Simulation summary

When Ga2PdPtSr in P4/nmm is calculated with DFT-r2SCAN, the real part of the dielectric function at 633 nm is -12 and the ε2 at 633 nm is 10.
We ran DFT-r2SCAN on Ir2NiZn in Cm and found that its real part of the dielectric function at 633 nm is -5.5 and its ε2 at 633 nm is 33.
We ran DFT-r2SCAN on AgGa7La2 in P4mm and found that its real part of the dielectric function at 633 nm is -5.0 and its ε2 at 633 nm is 27.
When Al3CuGa4La2 in P-4m2 is calculated with DFT-r2SCAN, the real part of the dielectric function at 633 nm is -1.2 and the ε2 at 633 nm is 31.
When Bi8Ca4Pt3 in P-4m2 is calculated with r2SCAN+rVV10, the real part of the dielectric function at 633 nm is -13 and the ε2 at 633 nm is 8.7.
When As3Ba2Pd6 in P-62m is calculated with DFT-r2SCAN, the real part of the dielectric function at 633 nm is 0.80 and the ε2 at 633 nm is 16.
We ran DFT-r2SCAN on CRu3Zr in Pm-3m and found that its real part of the dielectric function at 633 nm is 21 and its ε2 at 633 nm is 17.
We ran DFT-r2SCAN on Sc2Mg2Cu2AgZn in P-4m2 and found that its real part of the dielectric function at 633 nm is -5.4 and its ε2 at 633 nm is 7.6.
We ran r2SCAN+rVV10 on La3SbSn in Cmmm and found that its real part of the dielectric function at 633 nm is 3.8 and its ε2 at 633 nm is 15.
When Ni3Te2 in Ibam is calculated with DFT-r2SCAN, the real part of the dielectric function at 633 nm is -6.0 and the ε2 at 633 nm is 16.
When IrSc5Zn4 in P4/mmm is calculated with DFT-r2SCAN, the real part of the dielectric function at 633 nm is -0.86 and the ε2 at 633 nm is 15.
We ran DFT-r2SCAN on IrPd4Y5 in P4/mmm and found that its real part of the dielectric function at 633 nm is -5.8 and its ε2 at 633 nm is 9.2.